Calculated properties

rhodium titanium germanide (Rh2TiGe) (I4/mmm) / r²SCAN / magnetic moment per formula unit 0.00 μB